Calculated properties

Calculations on ScCrO4 [I41/amd] (bands: r2scan) with constrained RPA (on r2SCAN's bands without spin) yield a repulsion U in the frontier d bands by constrained RPA of 3.2 eV, a Hund's coupling J in the frontier d bands by constrained RPA of 0.37 eV, a ratio U/W of the frontier d bands by constrained RPA of 2.71 and a ratio of the cost of moving an electron between two ions to its orbitals' spread by hopping of 3.33.